Simulation summary

r2SCAN+rVV10 predicts that NaLiTlBi (space group F-43m) has a density of 7.39 g/cm3, an E$_{hull}$ (compound itself excluded from the hull) of 24 meV/atom and a cohesive energy E$_c$ of 2.29 eV atom⁻¹.